According to DFT-r2SCAN, mercury(II) telluride (HgTe) (space group P3221, No. 154) has an entropy at 298.15 K of 112.52 J/(mol K). Experiment gives HgTe (F-43m) a standard entropy of 25.5 cal/(mol K) (298 K).
At the DFT-PBEsol level, Ti2TaSb (space group P4/mmm, No. 123) shows an entropy at 298.15 K of 126.64 J/(mol K).
According to DFT-r2SCAN, IrRh (space group R-3m) has an entropy at 298.15 K of 67.88 J/(mol K).
According to PET-OMAD-S (machine-learned potential), CaMg2P2 (space group P-3m1, No. 164) has an entropy at 298.15 K of 129.20 J/(mol K).
According to PET-OMAD-S (machine-learned potential), titanium trialuminide (TiAl3) (space group P63/mmc, No. 194) has an entropy at 298.15 K of 93.48 J/(mol K). Experiment gives TiAl3 (I4/mmm) a standard entropy of 94.56 J/(mol K) (298 K).
According to DFT-r2SCAN, CdAlSbTe (space group R3m, No. 160) has an entropy at 298.15 K of 157.68 J/(mol K).
According to PET-OMAD-S (machine-learned potential), Nb2MoRu (space group P4/mmm, No. 123) has an entropy at 298.15 K of 121.48 J/(mol K).
At the DFT-PBEsol level, InGaSb2 (space group P3m1, No. 156) shows an entropy at 298.15 K of 168.48 J/(mol K).
At the DFT-r2SCAN level, hcp elemental iron (Fe) (space group P63/mmc, No. 194) shows an entropy at 298.15 K of 23.03 J/(mol K). Experimentally, Fe (Im-3m) has a standard entropy of 27.15 J/(mol K) (298 K, heat capacity).
At the PET-OMAD-S (machine-learned potential) level, VPt (space group P4/mmm, No. 123) shows an entropy at 298.15 K of 62.40 J/(mol K).
At the DFT-r2SCAN level, titanium monoaluminide (TiAl) (space group P63/mmc, No. 194) shows an entropy at 298.15 K of 53.24 J/(mol K). Experiment gives TiAl (P4/mmm) a standard entropy of 12.5 cal/(mol K) (298 K).
According to DFT-r2SCAN, La2PAs (space group R-3m, No. 166) has an entropy at 298.15 K of 146.60 J/(mol K).
At the DFT-PBEsol level, La2AsS (space group P4/mmm, No. 123) shows an entropy at 298.15 K of 144.28 J/(mol K).
According to DFT-PBEsol, CoBi (space group P63/mmc, No. 194) has an entropy at 298.15 K of 78.18 J/(mol K).
According to PET-OMAD-S (machine-learned potential), Ba3SSe2 (space group P-3m1, No. 164) has an entropy at 298.15 K of 267.90 J/(mol K).
According to DFT-PBEsol, GaAlAs2 (space group P3m1) has an entropy at 298.15 K of 122.64 J/(mol K).